First-principles data

Crystal, Method, Work of separation [J/m²], Shortest distance across [Å], Interface dipole [eV]
film of lead iodide (0001) [4H polytype] on hexagonal boron nitride (0001), r2SCAN+rVV10, 0.239, 3.59, 0.154